First-principles data

r²SCAN+rVV10 with HSE06 band edges run on CdAg2SiSe4 [I-42m], Ag-on-Cd antisite defect (AgCd), in the growth that favours it most (remark: further charges may be stable) finished: defect formation energy ΔH_D,q (q = -1, E_F = E_V) = 0.71 eV
DFT-r2SCAN run on In2PtPd6 [Fmmm] finished: ω_p = 5.67 eV, Fermi velocity v_F (rms) = 6.71 ×10⁵ m/s, interconnect figure of merit ρλ = 10.7 ×10⁻¹⁶ Ω m², minimum plasma frequency = 5.39 eV, largest principal plasma frequency = 5.98 eV, ρ × λ (best axis) = 9.91 ×10⁻¹⁶ Ω m²
r²SCAN+rVV10 shifted to the HSE06 gap run on Sn2SrRb2Te4 [C2/m] finished: refractive index in the long-wavelength limit = 2.94, ion-clamped dielectric constant = 8.65, real part of the complex refractive index at 589 nm = 2.85, Δn (long-wavelength limit) = 0.727, Δn(589 nm) = 0.229, direct absorption onset at α = 1 μm⁻¹ = 1.30 eV
r²SCAN+rVV10 run on AgYSrTe2S [Cmcm] finished: effective mass of holes in the a direction = 0.35 m₀, hole eff. mass (b direction) = 0.55 m₀, hole effective mass along c = 1.8 m₀
HSE06 + spin-orbit coupling run on bismuth copper selenium oxide [P4/nmm], n-type conduction finished: (S²σ/τ)_max at T = 300 K subject to abs(S) ≥ 100 μV/K = 3.5 ×10¹⁰ W/(m K² s), (S²σ/τ)_max at T = 600 K subject to abs(S) ≥ 100 μV/K = 16 ×10¹⁰ W/(m K² s), (S²σ/τ)_max at T = 900 K subject to abs(S) ≥ 100 μV/K = 49 ×10¹⁰ W/(m K² s)
DD-RSH-CAM run on sodium metagallate [Pna2_1], missing O atom (VO), site 4a at 0.04 0.59 0.36 (remark: further charges may be stable) finished: ε(0/+2) − E_v = 3.93 eV, E_c − ε(0/+2) = 3.02 eV
DFT-HSE06 run on In2GeTe [I-42d], (001) facet, terminated by half a layer of In, with GeTe beneath, from the bulk band edges finished: surface electron affinity χ = 4.2 eV
r²SCAN+rVV10 run on C13H15BrNO5Re [P-1] finished: VB1–VB2 splitting = 0.01 eV
DFT-r2SCAN run on Cd2KCs3F9 [P-3m1] finished: compression modulus = 44 GPa
DFT-r2SCAN run on NiSc4Ge3 [Pmm2] finished: ω_p = 2.85 eV, Fermi velocity v_F (rms) = 2.84 ×10⁵ m/s, interconnect figure of merit ρλ = 19.8 ×10⁻¹⁶ Ω m², minimum plasma frequency = 1.84 eV, largest principal plasma frequency = 3.58 eV, ρ × λ (best axis) = 14.6 ×10⁻¹⁶ Ω m²
DFT-PBEsol run on Ga2Mo5Hf [P-4m2] finished: minimum optical phonon frequency ω_min at the Γ point (imaginary modes negative) = 106.9 1/cm
r²SCAN+rVV10 run on C16H10S2 [P-1] finished: elastic tensor component C24 = -1.0 GPa, elastic tensor component C25 = -1.2 GPa, elastic tensor component C26 = 0.2 GPa, elastic tensor component C34 = 2.4 GPa, elastic tensor component C35 = -0.1 GPa, elastic tensor component C36 = -1.5 GPa
DFT-r2SCAN run on KZn2BO3Cl2 [R32], at 300 K finished: κ-weighted median phonon speed = 1.7 km/s
DFT-HSE06 run on YHf2N3 [P-3m1], +1% uniaxial strain along [0001] (remark: without LO-TO splitting) finished: ω_max(Γ) = 524 1/cm
DFT-r2SCAN run on Pt5Ni5Y2 [Pmmm] finished: density of states at the Fermi level with spin-orbit coupling = 0.69 per eV per atom, E_coh (SOC) = 5.32 eV atom⁻¹
PBEsol + spin-orbit coupling run on Cu2HfIn [Fm-3m] finished: ρ(300 K) = 13 micro-ohm cm